| formula | theory | result |
|---|---|---|
| P21/c Co2Al9(101)/P-3m1 Sc2C(0001) stack | r2SCAN+rVV10 | separation work 2.69 J/m^2; shortest interatomic distance across the interface 2.41 Å; Φ(Co2Al9) − Φ(Sc2C) -0.10 eV |
| P63/mmc GaSe(0001)/R-3 MgTiO3(0001) stack | r2SCAN+rVV10 | separation work 0.369 J/m^2; shortest interatomic distance across the interface 2.85 Å; interface dipole potential step ΔV 0.201 eV |